DFT results

Formula  Space group  Case  Theory  Remark  Most negative stable charge state [e]
4H-SiC  P63mc, #186  complex of the Si vacancy and Si-site B  HSE06 hybrid DFT  B_Si–v_Si(-4) may not be converged; B_Si–v_Si can rearrange into a lower defect; shallow levels aren't counted  -4
baddeleyite (ZrO2)  -  complex of Zr-site Ta and Zr-site Ca  HSE06 hybrid DFT  shallow levels aren't counted  -2
zincite (ZnO)  -  complex of Zn-site Na and Zn-site Mg  HSE06 hybrid DFT  shallow levels aren't counted  -1